Calculated properties

- GeWS2Se2 (No. 12): PET-OMat-S (machine-learned potential) (remark: doubtful: it includes the strain energy of another functional's geometry) formation enthalpy -0.29 eV atom⁻¹